DFT results

SnSiGe4C6 (Cm) by PET-OMAD-S (machine-learned potential) → volume of the unit cell 294.7 Å³, number of formula units Z 2
CaAl₂ZrO₆ (P4/mmm, tetragonal) by MACE-MPA-0 (machine-learned potential) → volume of the unit cell (10 atoms) 100.0 Å³
KH (R3m, rhombohedral) by MS1 → volume of the unit cell (hexagonal axes, 12 atoms) 278.3 Å³, volume per atom 23.20 Å³
ZnP2O6 (P21) by r2SCAN → volume of the unit cell 284.8 Å³, number of formula units Z 2